Computed values

AuPSe₄ (space group P1̄) by r2SCAN+rVV10+SOC => hole effective mass (harmonic mean over directions) 1.502 m_e
FeRu3Si2 (space group P4/mmm) by DFT (r2SCAN) => interband imaginary permittivity ε″ at 3 eV 18, interband imaginary permittivity ε″ at 5 eV 8.6
CaCu2F9 (space group P321) by DFT (r2SCAN) => max. atomic-sphere spin moment m_s 0.86 Bohr magnetons, energy of the most stable non-altermagnetic spin configuration with respect to the most stable altermagnetic one -61 meV per magnetic atom
GeSi5 (space group Fmm2) by MACE-MPA-0 (machine-learned potential) => formation enthalpy 0.11 eV/atom
GeS₂ (germanium(IV) sulfide) (space group P4₂/nmc), N_S defect by r2SCAN+rVV10 with HSE06 band edges => zero-phonon transition energy for electron capture by the q = 0 defect 1.29 eV, relaxation energy E_rel (electron capture, initial charge 0) 0.52 eV, mean phonon energy of the q → q − 1 electron-capture transition with q = 0 44 meV, lower bound to the Huang-Rhys S factor for electron capture at a centre in charge state 0 11.8, classical barrier for nonradiative electron capture in the 0 charge state 0.28 eV, photoluminescence peak energy for radiative recombination of a conduction-band electron with the defect in charge state 0 0.77 eV
ZnMn3O10 (space group P1) by r2SCAN+U+rVV10 and HSE06 => static ε_r 9.5
La₃YS₆ (space group P2₁/m) by r2SCAN+rVV10 => net magnetization 0.00 μ_B/atom
CaY₃S₄ (space group I4/mmm) by DFT (r2SCAN) => NN Ca–S separation 2.77 angstrom, NN Y–S separation 2.78 angstrom
SrSnS3 (space group Pnma) by DFT (r2SCAN) => formation enthalpy -1.29 eV/atom
K₂EuSi₄O₁₀F (space group P2₁/m) by DFT (r2SCAN) => magnetization 0.26 T
Sc2Te2.688Se0.312 (space group Fddd), random alloy by hybrid DFT (HSE06) => energy gap to the conduction band edge at the zone-boundary point k = (0, 1, 0) 0.65 eV
GeTa₂O₆ (space group Cc), Cl_O defect, 4a site, fractional coordinates 0.42, 0.42, 0.08, growth limit where the defect forms most readily by r2SCAN with HSE06 band edges => charge-state 0 formation energy (E_F at the VB maximum) 2.71 eV, charge-state -1 formation energy (E_F at the VB maximum) 5.53 eV
Ba₃Sr₉Al₄O₁₆F₄ (space group P422) by DFT (r2SCAN) => highest thickness-shear piezoelectric coupling K² 0.0 %, maximum e_31,f 0.06 C/m², (e_31,f²/ε)_max 0.03 GPa
film of CrN (100) [Fm3̄m] on Mg₃NF₃ (100) [Pm3̄m] by r2SCAN+rVV10 => interfacial work of separation 2.72 J/m², shortest nearest-neighbor distance across the interface 2.13 angstrom, interfacial dipole shift 1.05 eV
MgB₂C₂ (space group Pnnm), temperature: 300 K by DFT (r2SCAN) => ω at 50% κ_ph accumulation 293 cm-1, ω at 90% κ_ph accumulation 682 cm-1
BaCuAuP₄ (space group Fdd2) by DFT (PBEsol) (remark: doubtful: the gap is so narrow that the bands may be inverted) => average electron effective mass 0.23 m_e